Calculated properties

| Crystal | Method | Remark | Result |
|---|---|---|---|
| KTaO3/Ca0.5Pb0.5SnO3 heterojunction, pseudomorphic on SrTiO3(001) | a dielectric-dependent hybrid+SOC | this method failed a lab check: barrier for electrons | electron barrier from the first layer into the second 0.725 eV |
| InGaN (In fraction 0.25)/GaN heterojunction, pseudomorphic on ZnO(0001) | HSE06+SOC | - | electron barrier from the first layer into the second 0.573 eV; calculated first layer's gap 2.291 eV; calculated second layer's gap 3.036 eV |
| InGaAs (In fraction 0.8125)/Al0.8125Ga0.1875As0.5625Sb0.4375 heterojunction, pseudomorphic on InP(001) | HSE06+SOC | - | electron barrier from the first layer into the second 1.02 eV; hole barrier from the first layer into the second 0.104 eV; calculated first layer's gap 0.421 eV; calculated second layer's gap 1.55 eV |
| Al0.5625Ga0.4375As/Al0.75Ga0.25P0.625Sb0.375 on Al0.5625Ga0.4375As(001) | HSE06+SOC | - | electron barrier from the first layer into the second -0.224 eV; hole barrier from the first layer into the second -0.339 eV; calculated first layer's gap 1.96 eV; calculated second layer's gap 1.39 eV |
| InAlAs (In fraction 0.75)/In0.1875Al0.8125As0.3125Sb0.6875 heterojunction, pseudomorphic on In0.75Al0.25As(001) | HSE06+SOC | - | electron barrier from the first layer into the second 0.931 eV; hole barrier from the first layer into the second -0.379 eV; calculated first layer's gap 0.851 eV; calculated second layer's gap 1.40 eV |
| SiGe (Ge fraction 0.96875)/ZnSTe (Te fraction 0.625) heterojunction, pseudomorphic on In0.125Ga0.875As(110) | HSE06+SOC | this method failed a lab check: barrier for electrons | electron barrier from the first layer into the second 0.449 eV |
| KNbO3/K0.5Ag0.5NbO3 heterojunction, pseudomorphic on SrTiO3(001) | a dielectric-dependent hybrid+SOC | this method failed a lab check: barrier for electrons | electron barrier from the first layer into the second 0.120 eV |
| LaScO3/PbHf0.25Ti0.75O3 heterojunction, pseudomorphic on LaScO3(001) | a dielectric-dependent hybrid+SOC | this method failed a lab check: barrier for electrons | electron barrier from the first layer into the second -2.735 eV |
| InGaN (In fraction 0.125)/AlGaN (Al fraction 0.0625) heterojunction, pseudomorphic on GaN(0001) | HSE06+SOC | - | electron barrier from the first layer into the second 0.410 eV; calculated first layer's gap 2.746 eV; calculated second layer's gap 3.346 eV |
| Al0.8125Ga0.1875As0.875Sb0.125/GaAs heterojunction, pseudomorphic on GaAs(110) | HSE06+SOC | - | electron barrier from the first layer into the second -0.128 eV; hole barrier from the first layer into the second -0.182 eV; calculated first layer's gap 1.614 eV; calculated second layer's gap 1.304 eV |
| Si0.75Ge0.25/Si0.96875Sn0.03125 on Si0.75Ge0.25(001) | HSE06+SOC | - | electron barrier from the first layer into the second -0.133 eV; hole barrier from the first layer into the second 0.095 eV; calculated first layer's gap 1.020 eV; calculated second layer's gap 0.982 eV |